## SrCu3As2 in C2/m
DFT-r2SCAN results
electric field gradient Vzz at Sr: -1.03 ×10²¹ V/m²
ηQ(Sr): 0.20
modulus of the strontium nuclear quadrupole coupling e²Qq/h: 7.57 MHz
Sr NQR frequency ν_NQR (highest line): 1.26 MHz

## KFeCl2F in P4/mmm, no. 123
r2SCAN+U results
electric field gradient Vzz at K: 0.17 ×10²¹ V/m²
ηQ(K): 0.00
modulus of the potassium nuclear quadrupole coupling e²Qq/h: 0.248 MHz
K NQR frequency ν_NQR (highest line): 0.124 MHz
electric field gradient Vzz at Fe: 14.2 ×10²¹ V/m²
ηQ(Fe): 0.00

## Ba2In2Sb2P in P-1, no. 2
r2SCAN+rVV10 results
electric field gradient Vzz at P: 8.59 ×10²¹ V/m²
ηQ(P): 0.12

## Cs5TaO4F2 in Amm2, no. 38
r2SCAN+rVV10 results
electric field gradient Vzz at Ta: -2.03 ×10²¹ V/m²
ηQ(Ta): 1
modulus of the tantalum nuclear quadrupole coupling e²Qq/h: 156 MHz
Ta NQR frequency ν_NQR (highest line): 29.8 MHz
electric field gradient Vzz at F: 0.99 ×10²¹ V/m²
ηQ(F): 0.53

## Fr2NaAsO4 in P2_1/m, no. 11
DFT-r2SCAN results
electric field gradient Vzz at Na: 0.51 ×10²¹ V/m²
ηQ(Na): 0.39
modulus of the sodium nuclear quadrupole coupling e²Qq/h: 1.28 MHz
Na NQR frequency ν_NQR (highest line): 0.658 MHz
electric field gradient Vzz at As: -1.34 ×10²¹ V/m²
ηQ(As): 0.22

## Na3CaEu2BiSb2 in Amm2
r2SCAN+rVV10 results
electric field gradient Vzz at Ca: 1.96 ×10²¹ V/m²
ηQ(Ca): 0.19
modulus of the calcium nuclear quadrupole coupling e²Qq/h: 1.94 MHz
Ca NQR frequency ν_NQR (highest line): 0.413 MHz
electric field gradient Vzz at Eu: 10.6 ×10²¹ V/m²
ηQ(Eu): 0.07

## La4Zn3Sb8 in I-42m, no. 121
r2SCAN+rVV10 results
electric field gradient Vzz at La: 2.54 ×10²¹ V/m²
ηQ(La): 0.86
modulus of the lanthanum nuclear quadrupole coupling e²Qq/h: 12.6 MHz
La NQR frequency ν_NQR (highest line): 2.49 MHz

## Ca2PtCu2 in Immm, no. 71
DFT-r2SCAN results
electric field gradient Vzz at Ca: -1.86 ×10²¹ V/m²
ηQ(Ca): 0.22
modulus of the calcium nuclear quadrupole coupling e²Qq/h: 1.83 MHz
Ca NQR frequency ν_NQR (highest line): 0.390 MHz
electric field gradient Vzz at Cu: 7.39 ×10²¹ V/m²
ηQ(Cu): 0.16

## Rb6GeBr8 in R-3
r2SCAN+rVV10 results
electric field gradient Vzz at Rb: 1.66 ×10²¹ V/m²
ηQ(Rb): 0.81
modulus of the rubidium nuclear quadrupole coupling e²Qq/h: 5.36 MHz
Rb NQR frequency ν_NQR (highest line): 2.96 MHz
electric field gradient Vzz at Ge: 0.28 ×10²¹ V/m²
ηQ(Ge): 0.00

## RbKMg2H6 in P4/mmm, no. 123
DFT-r2SCAN results
electric field gradient Vzz at Rb: -0.078 ×10²¹ V/m²
ηQ(Rb): 0.00
modulus of the rubidium nuclear quadrupole coupling e²Qq/h: 0.252 MHz
Rb NQR frequency ν_NQR (highest line): 0.126 MHz
electric field gradient Vzz at K: 0.031 ×10²¹ V/m²
ηQ(K): 0.00

## GeSiSe3 in P-31m, no. 162
r2SCAN+rVV10 results
electric field gradient Vzz at Ge: 0.85 ×10²¹ V/m²
ηQ(Ge): 0.00
modulus of the germanium nuclear quadrupole coupling e²Qq/h: 4.02 MHz
Ge NQR frequency ν_NQR (highest line): 0.669 MHz
electric field gradient Vzz at Si: -2.82 ×10²¹ V/m²
ηQ(Si): 0.00

## Fr2TiTe3O12 in R-3m, no. 166
DFT-r2SCAN results
electric field gradient Vzz at Fr: -0.31 ×10²¹ V/m²
ηQ(Fr): 0.00
electric field gradient Vzz at Ti: -2.20 ×10²¹ V/m²
ηQ(Ti): 0.00
modulus of the titanium nuclear quadrupole coupling e²Qq/h: 13.1 MHz
Ti NQR frequency ν_NQR (highest line): 2.81 MHz